PuAgKBr6 (P-31c, #163) was studied in r2SCAN+rVV10, where its conventional cell volume (18 atoms) equals 619.6 Å³.
Within r2SCAN+rVV10, BiTe2BrO5 (Cm, #8) is found to have a unit cell volume (18 atoms) of 332.1 Å³.